DFT results

TaCoAl₅ intermetallic (P4/mmm) / PET-OMat-S (machine-learned potential) / lowest optical phonon at the zone centre (negative if imaginary) 137.3 cm⁻¹
La₂MgPt₃Si₄ (lanthanum magnesium platinum silicide) (P4̄m2) / r²SCAN / reflectance (450 nm) 42 % / reflectance (550 nm) 45 % / reflectance (633 nm) 44 % / reflectance (650 nm) 43 %
interface of In₀.₀₆₂₅Al₀.₉₃₇₅As with ZnSe grown on GaAs(110) / HSE06 + spin-orbit coupling (remark: this method failed a lab check: barrier for electrons) / electron barrier from the first layer into the second -0.174 eV
LaMg₃Ga₂ intermetallic (C2/m), (201) facet / r²SCAN / work function 3.02 eV